{"compound": "Sc3Ga", "space_group": "P63/mmc", "method": "DFT-r2SCAN", "formation energy [eV atom⁻¹]": -0.38}
{"compound": "BiSbNb2O8", "space_group": "Cm", "system": "2 + 2 superlattice", "method": "DFT-r2SCAN", "strong optical absorption onset E_onset at 10 μm⁻¹ [eV]": 3.610, "R(589 nm) [%]": 19.85, "index of refraction at 589 nm": 2.607, "extinction coefficient at 589 nm": 0.000, "index of refraction at 193 nm": 2.023, "extinction coefficient at 193 nm": 1.679}
{"compound": "rhombohedral magnesium orthotellurate (Mg3TeO6)", "space_group": "R-3, #148", "system": "tellurium self-interstitial (Te_{i})", "method": "r²SCAN with HSE06 band edges", "remark": "further charges may be stable", "0–0 transition energy for hole capture starting from charge state +3 [eV]": 2.86, "relaxation energy for hole capture in charge state +3 [eV]": 1.61, "mean phonon energy ħω for hole capture at q = +3 [meV]": 59, "lower bound on the HR factor for hole capture at charge +3": 27.2, "classical barrier for nonradiative hole capture in charge state +3 [eV]": 0.24, "luminescence band maximum for radiative capture of a hole by the defect with charge +3 [eV]": 1.25}
{"compound": "rhombohedral Bi2Te3", "space_group": "R-3m", "system": "Tm on Bi's site, in the growth that favours it most", "method": "r²SCAN+rVV10 with HSE06 band edges", "formation energy at the VBM for charge state +2 [eV]": 0.99, "formation energy at the VBM for charge state 0 [eV]": 0.06}
{"compound": "tetragonal Au6 Pd2 Sn1", "space_group": "P4_2/mnm, #136", "method": "DFT-r2SCAN", "real part of the relative permittivity at 633 nm": -8.7, "imaginary dielectric function ε_2(633 nm)": 11}
{"compound": "monoclinic Ba1 Cr1 O8 P2 (001) surface", "space_group": "C2/m, #12", "system": "outermost layer half a plane of Ba, subsurface O", "method": "DFT-r2SCAN", "theoretical electronic band gap of the surface [eV]": 0.48}
{"compound": "P21/c HfO2(11-1) on Cmc21 Ag2GeS3(100)", "method": "r²SCAN+rVV10 with HSE06 band edges", "valence band offset (film relative to the substrate) [eV]": -1.93, "conduction band offset (film relative to the substrate) [eV]": 2.11}
{"compound": "monoclinic Cu3 Rh2 Sr2", "space_group": "C2/m, #12", "method": "DFT-r2SCAN", "Sr-4d N(E_F) per eV per Sr atom": 0.13, "Rh-4d N(E_F) per eV per Rh atom": 0.61, "Cu-3d N(E_F) per eV per Cu atom": 0.14}
{"compound": "orthorhombic Bi2 Fr1 Ra1 Rb1 Sr1", "space_group": "Pmc2_1, #26", "method": "DFT-r2SCAN", "density [g/cm3]": 5.83, "formation energy with respect to competing phases [meV atom⁻¹]": 12}
{"compound": "tetragonal Ce4 N5 Th1", "space_group": "I4/m, #87", "method": "DFT-r2SCAN", "theoretical E_g^SOC [eV]": 0.00}
{"compound": "Fe3Ni", "space_group": "Fm-3m", "method": "DFT-r2SCAN", "N(E_F) [per eV per atom]": 0.69}
{"compound": "rhombohedral Nb3 Pt2 Ta3", "space_group": "R32, #155", "system": "1 + 1 superlattice", "method": "DFT-HSE06", "density of states within about 0.4 eV of the Fermi energy [states/eV per atom]": 0.723}
{"compound": "trigonal Ca2 Ga2 S3 Se2", "space_group": "P-3m1, #164", "method": "r²SCAN+rVV10", "E_above_hull [meV atom⁻¹]": 35, "energy of cohesion [eV atom⁻¹]": 4.28, "density [g/cm3]": 3.64}
{"compound": "tetragonal S2 Se3 Sn5", "space_group": "I4/mmm, #139", "method": "MACE-MPA-0 (machine-learned potential)", "formation energy [eV atom⁻¹]": -0.42}
{"compound": "GaAsO3", "space_group": "R3m", "method": "DFT-r2SCAN", "electron effective mass in the ab plane [m_0]": 0.37, "electron m* (∥ c) [m_0]": 0.40}
{"compound": "trigonal Ga2 Mn1 Ru3", "space_group": "P-3m1, #164", "system": "on the lattice of MnNi3Ga2", "method": "r²SCAN+rVV10", "density of states within about 0.2 eV of the Fermi energy [states/eV per atom]": 0.484, "spin polarisation in the vicinity of the Fermi level [%]": 19.16, "highest spin magnetic moment among all atomic sites [μ_B]": 2.770}
{"compound": "MgAl2GeO6", "space_group": "R3", "method": "DFT-r2SCAN", "average volume per atom [Å³/atom]": 9.0}
{"compound": "tetragonal Al1 Au6 Ga1", "space_group": "I4/mmm, #139", "method": "DFT-r2SCAN", "Au–Au nearest-neighbor distance [Å]": 2.71, "nearest-neighbour bond length d(Au–Al) [Å]": 2.74, "nearest-neighbour bond length d(Au–Ga) [Å]": 2.83}
{"compound": "monoclinic silver tetrachloroaurate (AgAuCl4)", "space_group": "C2/c, #15", "system": "silver antisite on the gold site (AgAu)", "method": "DD-RSH-CAM", "remark": "further charges may be stable", "acceptor ionization energy (0/-1) [eV]": 1.76, "acceptor level (0/-1) below E_c [eV]": 1.14}
{"compound": "LaPd3(100) on an YSe(100) substrate", "method": "r²SCAN+rVV10", "ideal work of separation [J m-2]": 2.47, "shortest interatomic distance across the interface [Å]": 2.87, "ΔΦ (film relative to the substrate) [eV]": 2.31}
{"compound": "monoclinic Au1 Ba12 Pd5", "space_group": "C2/m, #12", "method": "r²SCAN+rVV10", "bare plasma frequency ω_pl [eV]": 2.09, "RMS Fermi velocity [×10⁵ m/s]": 3.66, "interconnect figure of merit ρλ [×10⁻¹⁶ Ω m²]": 42.6, "lowest plasma frequency ω_p [eV]": 1.83, "maximum plasma frequency [eV]": 2.52, "ρλ along the most favorable axis [×10⁻¹⁶ Ω m²]": 30.8}
{"compound": "tetragonal Ag1 Cu3", "space_group": "P4/nmm, #129", "method": "DFT-PBEsol", "lowest optical phonon frequency at Γ (imaginary shown as negative) [cm-1]": 65.61}
{"compound": "glassy Si2N2O", "system": "hafnium at the silicon position (HfSi)", "method": "DFT-HSE06", "remark": "this method missed its lab check in oxides; a learned potential made the glass; only 3 of 6 sites gave a value", "standard deviation of the vertical 0 → -1 trap level above the valence band edge, taken over sites [eV]": 0.45}
{"compound": "tetragonal O5 Pb1 Sr4", "space_group": "I4, #79", "method": "DFT-r2SCAN", "average volume per atom [Å³/atom]": 17.4}
{"compound": "Pt8SeS7", "space_group": "P1", "system": "+1.6% uniaxial strain along [010], other dimensions held", "method": "CHGNet 0.3.0 (machine-learned potential)", "strain energy per atom [meV atom⁻¹]": 1.643, "axial stress under uniaxial loading (tensile positive) [GPa]": 1.859}
{"compound": "glassy Ga2O3", "system": "gold at the gallium position (AuGa), mean over sites", "method": "DFT-HSE06", "remark": "this method failed its lab check; a learned potential made the glass", "donor level (+1/0) above E_v [eV]": 1.04, "donor ionization energy (+1/0) [eV]": 2.71, "acceptor ionization energy (0/-1) [eV]": 2.63, "acceptor level (0/-1) below E_c [eV]": 1.11, "double acceptor level (-1/-2) above E_v [eV]": 2.69, "double acceptor level (-1/-2) below E_c [eV]": 1.06}
{"compound": "Cu4(NH3)(CN2)2", "space_group": "P63mc", "method": "DFT-r2SCAN", "vibrational free energy F_vib at T = 50 K [meV atom⁻¹]": 138, "vibrational free energy F_vib at T = 100 K [meV atom⁻¹]": 135, "vibrational free energy F_vib at T = 200 K [meV atom⁻¹]": 124, "vibrational free energy F_vib at T = 298 K [meV atom⁻¹]": 106, "vibrational free energy F_vib at T = 600 K [meV atom⁻¹]": 22, "vibrational free energy F_vib at T = 1000 K [meV atom⁻¹]": -136}
{"compound": "orthorhombic F1 Ga1 Te1", "space_group": "Pnnm, #58", "system": "at 300 K", "method": "r²SCAN+rVV10", "a-axis lattice thermal conductivity [W/(m K)]": 1.6, "lattice thermal conductivity along the b axis [W/(m K)]": 0.99, "κ_ph ∥ c [W/(m K)]": 3.1}
{"compound": "rhombohedral Cu3 S3 Te1 V1", "space_group": "R3m, #160", "method": "DFT-r2SCAN", "bulk modulus divided by modulus of rigidity": 1.64, "longitudinal sound velocity v_L [km s⁻¹]": 4.19, "transverse speed of sound [km s⁻¹]": 2.43, "average speed of sound [km s⁻¹]": 2.69, "θ_Debye [K]": 291, "theoretical minimum κ_L [W/(m K)]": 0.66}
{"compound": "tetragonal Mg1 Sc3 Zr2", "space_group": "P4/mmm, #123", "method": "DFT-r2SCAN", "real part of the relative permittivity at 633 nm": -4.1, "imaginary dielectric function ε_2(633 nm)": 18}
{"compound": "orthorhombic aluminium trifluoride (AlF3)", "space_group": "Cmmm, #65", "method": "DFT-r2SCAN", "E_above_hull [meV atom⁻¹]": 50, "energy of cohesion [eV atom⁻¹]": 5.38, "density [g/cm3]": 2.81, "experiment": "AlF3 (R-3c): cohesive energy = 5.35 eV per atom (heats of formation), density = 3.2 g/cm³"}
{"compound": "orthorhombic potassium trifluoromanganate (KMnF3)", "space_group": "Imma, #74", "method": "DFT-HSE06", "theoretical band-gap energy [eV]": 5.22}